CaCdO2 in P4/mmm by r²SCAN -> net magnetic moment 0.00 μB/formula unit
Ag2SeO4 (silver selenate) in #227 by PBEsol -> net magnetic moment 0.00 μB/formula unit